Within DFT-r2SCAN, HfCuGeSi [P4/nmm] is found to have a volume of the unit cell (Z = 2) of 124.6 Å³.
Within DFT-r2SCAN, AgC2N5 [P2_1/c] is found to have a unit cell volume of 413.1 Å³ and a number of atoms in the cell of 32.
CaCu2P2 [I4/mmm] was studied in DFT-PBEsol, where its unit cell volume equals 151.4 Å³ and its number of formula units Z equals 2.
Within DFT-r2SCAN, vacancy-ordered double perovskite Cs2PtBr6 [Fm-3m] is found to have a conventional cell volume (Z = 4) of 1261 Å³.
CdIn2SnO6 [R3] was studied in DFT-r2SCAN, where its cell volume (hexagonal axes, Z = 3) equals 385.3 Å³.
Within DFT-PBEsol, MgScCu2Ag2 [Imm2] is found to have a volume of the unit cell of 196.3 Å³ and a number of atoms in the cell of 12.
Within DFT-r2SCAN, Sc4LiCu2Zn [R-3m] is found to have a unit cell volume (hexagonal axes, 24 atoms) of 432.5 Å³.
Within DFT-r2SCAN, B2Sc3N5 [R3m] is found to have a volume of the conventional unit cell (hexagonal axes, 30 atoms) of 331.7 Å³.